ZnMoO4 (space group P-1) by DFT (PBE) => formation energy -1.83 eV per atom [measured: formation enthalpy = -1139.7 kJ/mol, or -1.9687 eV/atom]
Ni4CdSb (space group C2/m) by r2SCAN meta-GGA => lowest optical phonon at the zone centre (negative if imaginary) -63.82 cm⁻¹